Computed values

According to DFT (r2SCAN), Y2AuGa3 [Fmmm] has an imaginary part of the interband dielectric function at 3 eV of 11 and an imaginary part of the interband dielectric function at 5 eV of 9.9.

At the DFT (r2SCAN) level, Pt₂Se₂Y₇ [Imm2, No. 44] shows an imaginary part of the interband dielectric function at 3 eV of 6.7 and an imaginary part of the interband dielectric function at 5 eV of 8.1.

At the DFT (r2SCAN) level, IrMoNbPt [Pmmm, No. 47] shows an imaginary part of the interband dielectric function at 0.5 eV of 43, an imaginary part of the interband dielectric function at 0.75 eV of 31, an imaginary part of the interband dielectric function at 1 eV of 28, an imaginary part of the interband dielectric function at 1.25 eV of 29, an imaginary part of the interband dielectric function at 1.5 eV of 34 and an imaginary part of the interband dielectric function at 2 eV of 34.

At the DFT (r2SCAN) level, La2IrPtZn [P4/nmm] shows an imaginary part of the interband dielectric function at 0.5 eV of 56, an imaginary part of the interband dielectric function at 0.75 eV of 41, an imaginary part of the interband dielectric function at 1 eV of 29, an imaginary part of the interband dielectric function at 1.25 eV of 25, an imaginary part of the interband dielectric function at 1.5 eV of 25 and an imaginary part of the interband dielectric function at 2 eV of 22.

At the DFT (r2SCAN) level, In₂LaMg₄ [P4₂/mnm, No. 136] shows an imaginary part of the interband dielectric function at 3 eV of 11 and an imaginary part of the interband dielectric function at 5 eV of 4.4.

According to DFT (r2SCAN), GaPtYb [Pnma, No. 62] has an imaginary part of the interband dielectric function at 0.5 eV of 94, an imaginary part of the interband dielectric function at 0.75 eV of 75, an imaginary part of the interband dielectric function at 1 eV of 43, an imaginary part of the interband dielectric function at 1.25 eV of 29, an imaginary part of the interband dielectric function at 1.5 eV of 20 and an imaginary part of the interband dielectric function at 2 eV of 11.

According to DFT (r2SCAN), FeNi6Pd [P4/mmm] has an imaginary part of the interband dielectric function at 0.5 eV of 72, an imaginary part of the interband dielectric function at 0.75 eV of 40, an imaginary part of the interband dielectric function at 1 eV of 42, an imaginary part of the interband dielectric function at 1.25 eV of 38, an imaginary part of the interband dielectric function at 1.5 eV of 30 and an imaginary part of the interband dielectric function at 2 eV of 26.

At the DFT (r2SCAN) level, Ga₃Ge [P6₃/mmc, No. 194] shows an imaginary part of the interband dielectric function at 0.5 eV of 260, an imaginary part of the interband dielectric function at 0.75 eV of 134, an imaginary part of the interband dielectric function at 1 eV of 80, an imaginary part of the interband dielectric function at 1.25 eV of 52, an imaginary part of the interband dielectric function at 1.5 eV of 36 and an imaginary part of the interband dielectric function at 2 eV of 16.

At the DFT (r2SCAN) level, Zr4AuZn [P4/mmm] shows an imaginary part of the interband dielectric function at 0.5 eV of 57, an imaginary part of the interband dielectric function at 0.75 eV of 43, an imaginary part of the interband dielectric function at 1 eV of 33, an imaginary part of the interband dielectric function at 1.25 eV of 27, an imaginary part of the interband dielectric function at 1.5 eV of 33 and an imaginary part of the interband dielectric function at 2 eV of 23.

According to DFT (r2SCAN), Ga₂Rh₃W [P4/mmm, No. 123] has an imaginary part of the interband dielectric function at 3 eV of 18 and an imaginary part of the interband dielectric function at 5 eV of 9.9.

According to DFT (r2SCAN), Cu₅Pt₂Rh [I4/mmm, No. 139] has an imaginary part of the interband dielectric function at 3 eV of 11 and an imaginary part of the interband dielectric function at 5 eV of 5.1.

According to r²SCAN+rVV10, BaNi₃Sr [P3m1, No. 156] has an imaginary part of the interband dielectric function at 0.5 eV of 65, an imaginary part of the interband dielectric function at 0.75 eV of 43, an imaginary part of the interband dielectric function at 1 eV of 28, an imaginary part of the interband dielectric function at 1.25 eV of 18, an imaginary part of the interband dielectric function at 1.5 eV of 13 and an imaginary part of the interband dielectric function at 2 eV of 10.

According to DFT (r2SCAN), Os₃Re [P6₃/mmc, No. 194] has an imaginary part of the interband dielectric function at 3 eV of 48 and an imaginary part of the interband dielectric function at 5 eV of 18.

At the DFT (r2SCAN) level, Ni₅Si₃Sr [Cmcm, No. 63] shows an imaginary part of the interband dielectric function at 3 eV of 8.8 and an imaginary part of the interband dielectric function at 5 eV of 6.0.

At the r²SCAN+rVV10 level, AuBa₂Bi₃ [Pmm2, No. 25] shows an imaginary part of the interband dielectric function at 0.5 eV of 18, an imaginary part of the interband dielectric function at 0.75 eV of 15, an imaginary part of the interband dielectric function at 1 eV of 20, an imaginary part of the interband dielectric function at 1.25 eV of 22, an imaginary part of the interband dielectric function at 1.5 eV of 17 and an imaginary part of the interband dielectric function at 2 eV of 17.

According to DFT (r2SCAN), ordered Ba₀.₅Sr₀.₅Pt₅ [Pmmm, No. 47] has an imaginary part of the interband dielectric function at 3 eV of 11 and an imaginary part of the interband dielectric function at 5 eV of 5.6.

According to DFT (r2SCAN), Nb4C3N [P2/c] has an imaginary part of the interband dielectric function at 3 eV of 7.6 and an imaginary part of the interband dielectric function at 5 eV of 12.

According to DFT (r2SCAN), CuGa₈Zn₂ [C2/m, No. 12] has an imaginary part of the interband dielectric function at 0.5 eV of 146, an imaginary part of the interband dielectric function at 0.75 eV of 99, an imaginary part of the interband dielectric function at 1 eV of 78, an imaginary part of the interband dielectric function at 1.25 eV of 62, an imaginary part of the interband dielectric function at 1.5 eV of 49 and an imaginary part of the interband dielectric function at 2 eV of 31.

At the DFT (r2SCAN) level, CaPdY₂ [P4/mmm, No. 123] shows an imaginary part of the interband dielectric function at 0.5 eV of 41, an imaginary part of the interband dielectric function at 0.75 eV of 24, an imaginary part of the interband dielectric function at 1 eV of 31, an imaginary part of the interband dielectric function at 1.25 eV of 20, an imaginary part of the interband dielectric function at 1.5 eV of 16 and an imaginary part of the interband dielectric function at 2 eV of 12.

At the DFT (r2SCAN) level, Ga₃Mg₄Pt₂ [C2/m, No. 12] shows an imaginary part of the interband dielectric function at 0.5 eV of 64, an imaginary part of the interband dielectric function at 0.75 eV of 59, an imaginary part of the interband dielectric function at 1 eV of 42, an imaginary part of the interband dielectric function at 1.25 eV of 33, an imaginary part of the interband dielectric function at 1.5 eV of 26 and an imaginary part of the interband dielectric function at 2 eV of 19.

According to DFT (r2SCAN), CaRu2SiAs [I4mm] has an imaginary part of the interband dielectric function at 0.5 eV of 23, an imaginary part of the interband dielectric function at 0.75 eV of 17, an imaginary part of the interband dielectric function at 1 eV of 16, an imaginary part of the interband dielectric function at 1.25 eV of 14, an imaginary part of the interband dielectric function at 1.5 eV of 12 and an imaginary part of the interband dielectric function at 2 eV of 18.

At the DFT (r2SCAN) level, AgBa₂NiZn₆ [Fm-3m, No. 225] shows an imaginary part of the interband dielectric function at 3 eV of 11 and an imaginary part of the interband dielectric function at 5 eV of 4.8.

At the r²SCAN+rVV10 level, La2AlSb4 [P-4m2] shows an imaginary part of the interband dielectric function at 0.5 eV of 25, an imaginary part of the interband dielectric function at 0.75 eV of 23, an imaginary part of the interband dielectric function at 1 eV of 13, an imaginary part of the interband dielectric function at 1.25 eV of 11, an imaginary part of the interband dielectric function at 1.5 eV of 8.7 and an imaginary part of the interband dielectric function at 2 eV of 11.

At the DFT (r2SCAN) level, Ca₂Ga₂SrZn₂ [R-3m, No. 166] shows an imaginary part of the interband dielectric function at 3 eV of 9.7 and an imaginary part of the interband dielectric function at 5 eV of 4.9.